First-principles data

AlInGaBAs4 in Pm was studied in vdW-DF2, where its volume of the conventional unit cell equals 192.8 Å³ and its number of formula units Z equals 1. CaCo2O4 in Pmmn was studied in r2SCAN+U, where its conventional cell volume equals 299.0 Å³, its number of atoms in the cell equals 28 and its volume per atom equals 10.68 Å³. C30H32N2O8 in P-1 was studied in r2SCAN+rVV10, where its unit-cell volume (72 atoms) equals 633.6 Å³ and its volume per atom equals 8.800 Å³. Within SevenNet-l3i5 (machine-learned potential), NaAuZn2Sn in I4mm is found to have a unit cell volume (10 atoms) of 217.0 Å³. Within SCAN, rhombohedral BiSrBaAsO<sub>6</sub> in No. 146 is found to have a volume of the conventional unit cell (hexagonal axes, Z = 3) of 422.6 Å³. Within revPBE, hexagonal IrSi<sub>3</sub> in No. 186 is found to have a unit cell volume (8 atoms) of 128.4 Å³. cubic TaYSrBaO<sub>6</sub> in No. 216 was studied in SevenNet-l3i5 (machine-learned potential), where its cell volume (40 atoms) equals 610.9 Å³ and its volume per atom equals 15.27 Å³. Within HISS, orthorhombic CuLa<sub>2</sub>SbS<sub>5</sub> in No. 46 is found to have a volume of the conventional unit cell (Z = 4) of 776.6 Å³ and a volume per atom of 21.57 Å³. orthorhombic PdS<sub>2</sub>F in No. 20 was studied in PBEsol, where its unit cell volume equals 256.2 Å³ and its number of atoms in the cell equals 16. Within r2SCAN, rhombohedral AuBa<sub>2</sub>Li in No. 160 is found to have a conventional cell volume (hexagonal axes) of 482.2 Å³ and a number of atoms in the cell of 12. tetragonal Mn<sub>2</sub>BaGe<sub>2</sub> in No. 139 was studied in PBEsol, where its cell volume equals 201.6 Å³ and its number of formula units Z equals 2. Within PBE, hexagonal WTiN<sub>2</sub> in No. 174 is found to have a cell volume of 127.8 Å³ and a number of atoms in the cell of 12. monoclinic BeP<sub>2</sub> in No. 14 was studied in PET-OMAD-S+D3(BJ) (machine-learned potential), where its unit cell volume (24 atoms) equals 371.3 Å³ and its volume per atom equals 15.47 Å³. Al4CON2 in I-4 was studied in HSE06, where its conventional cell volume (16 atoms) equals 172.3 Å³. Within MACE-MPA-0 (machine-learned potential), tetragonal Y<sub>5</sub>SbBi<sub>4</sub> in No. 87 is found to have a cell volume of 632.1 Å³ and a number of atoms in the cell of 20. tetragonal ZnNiMn in No. 123 was studied in r2SCAN, where its unit cell volume equals 76.74 Å³ and its number of formula units Z equals 2. Within PBEsol, tetragonal ZnNi<sub>3</sub>Ru<sub>2</sub> in No. 123 is found to have a unit-cell volume of 141.2 Å³ and a number of formula units Z of 2. orthorhombic VInO<sub>3</sub> in No. 59 was studied in r2SCAN, where its unit-cell volume equals 359.8 Å³ and its number of formula units Z equals 4. Within SevenNet-0 (machine-learned potential), trigonal CrPdSb<sub>2</sub> in No. 164 is found to have a cell volume of 83.93 Å³ and a number of atoms in the cell of 4. orthorhombic PtIrB<sub>4</sub> in No. 25 was studied in r2SCAN, where its conventional cell volume equals 58.84 Å³ and its number of formula units Z equals 1. Within r2SCAN, trigonal MgPbS<sub>2</sub> in No. 156 is found to have a unit-cell volume of 112.6 Å³, a number of formula units Z of 1 and a volume per atom of 28.15 Å³. Within SevenNet-l3i5 (machine-learned potential), trigonal Al<sub>3</sub>Co<sub>4</sub>Nb<sub>2</sub> in No. 164 is found to have a cell volume V (Z = 1) of 121.1 Å³. orthorhombic SnK<sub>2</sub>P<sub>2</sub> in No. 72 was studied in PBE, where its cell volume (20 atoms) equals 646.0 Å³. trigonal NbGaRb<sub>4</sub>F<sub>12</sub> in No. 164 was studied in PBEsol, where its unit cell volume (18 atoms) equals 317.3 Å³.